Computed values

BaHo$_2$PdO$_5$ (Pnma, No. 62) / r²SCAN / volume of the conventional unit cell (36 atoms): 508.7 Å³
ZnNiP (F-43m) / GGA-PBEsol / unit cell volume (12 atoms): 160.3 Å³
zinc indium selenide (Fd$\bar{3}$m, No. 227) / GGA-PBEsol / unit cell volume (Z = 8): 1369 Å³ / volume per atom: 24.44 Å³
LaAuSn (P6$_3$mc, No. 186) / GGA-PBEsol / unit cell volume (6 atoms): 151.5 Å³
Mg$_4$SiGeO$_8$ (F$\bar{4}$3m, No. 216) / r²SCAN / volume of the conventional unit cell: 542.8 Å³ / number of formula units Z: 4
Fe$_3$CoRh$_4$ (Im$\bar{3}$m, No. 229) / r²SCAN / cell volume V (16 atoms): 213.0 Å³
CsScSe$_2$ (P6$_3$/mmc, No. 194) / r2SCAN+rVV10 / unit cell volume: 229.9 Å³ / number of formula units Z: 2
SnWO$_5$ (Cm, No. 8) / AM05 / unit cell volume (Z = 2): 201.2 Å³
HfAg2 (P4/nmm) / PET-OMat-S (machine-learned potential) / cell volume: 116.2 Å³ / number of formula units Z: 2 / volume per atom: 19.36 Å³
La$_2$MgIn$_9$ (P$\bar{3}$m1, No. 164) / r²SCAN / unit-cell volume (Z = 1): 316.4 Å³
PdSe2 (C2/c) / r2SCAN+rVV10 / volume of the unit cell: 245.0 Å³ / number of formula units Z: 4 / volume per atom: 20.42 Å³
SrLa$_2$BeO$_5$ (Pna2$_1$, No. 33) / r²SCAN / cell volume V (36 atoms): 478.4 Å³
HfAuCuZn (F$\bar{4}$3m, No. 216) / r2SCAN+SOC / unit cell volume: 254.9 Å³ / number of formula units Z: 4
SrMgAu$_2$Si$_2$ (P$\bar{3}$m1, No. 164) / GGA-PBEsol / conventional cell volume (6 atoms): 119.0 Å³ / volume per atom: 19.84 Å³
CoSn$_3$PO$_4$ (R3m, No. 160) / r2SCAN+rVV10 / cell volume (hexagonal axes): 382.6 Å³ / number of atoms in the cell: 27
ScNiSn (F$\bar{4}$3m, No. 216) / r²SCAN / cell volume V (Z = 4): 231.3 Å³
Zn4Hg2Se4TeS (Cm) / r²SCAN / volume of the conventional unit cell (24 atoms): 604.8 Å³ / volume per atom: 25.20 Å³
VHfCN (P4/mmm, No. 123) / GGA-PBE / unit cell volume (Z = 1): 43.02 Å³
ZrSnSe$_3$Te (P3m1, No. 156) / r2SCAN+rVV10 / unit cell volume (Z = 1): 165.3 Å³
HfVO$_4$ (P2$_1$/c, No. 14) / PET-OMat-S (machine-learned potential) / unit-cell volume: 137.9 Å³ / number of atoms in the cell: 12 / volume per atom: 11.49 Å³
Li$_2$Cd$_2$In (P4/mbm, No. 127) / r²SCAN / conventional cell volume (10 atoms): 199.3 Å³ / volume per atom: 19.93 Å³
Cu$_2$ZnTiSe$_4$ (I$\bar{4}$2m, No. 121) / r²SCAN / cell volume V (Z = 2): 351.8 Å³ / volume per atom: 21.98 Å³
CaIn2Ge2 (P-3m1) / r²SCAN / unit-cell volume: 125.3 Å³ / number of formula units Z: 1
ZrTiVS$_6$ (P3m1, No. 156) / HSE06+D3(BJ) / cell volume V (Z = 1): 167.8 Å³
PbRuTeO6 (P312) / SevenNet-0 (machine-learned potential) / conventional cell volume: 132.0 Å³ / number of formula units Z: 1 / volume per atom: 14.66 Å³
CdSn$_4$SeTe$_4$ (I4mm, No. 107) / optB88-vdW / cell volume V (Z = 2): 648.7 Å³
Sc$_6$Te$_3$S$_2$ (C2, No. 5) / r²SCAN / volume of the unit cell: 516.2 Å³ / number of formula units Z: 2
PbScO2F (P21/m) / r²SCAN / volume of the unit cell (10 atoms): 155.4 Å³
AuS (C2/m) / r2SCAN+rVV10 / conventional cell volume: 172.4 Å³ / number of formula units Z: 4 / volume per atom: 21.55 Å³
Ag$_2$SiSeTe$_2$ (Cmc2$_1$, No. 36) / PET-OMat-S+D3(BJ) (machine-learned potential) / unit cell volume: 662.6 Å³ / number of formula units Z: 4
Rb$_2$MnCl$_4$F$_2$ (I4/mmm, No. 139) / r2SCAN+U+rVV10 / unit cell volume: 427.0 Å³ / number of atoms in the cell: 18
In2Ga3N5 (I-4m2) / GGA-PBEsol / volume of the unit cell: 258.2 Å³ / number of formula units Z: 2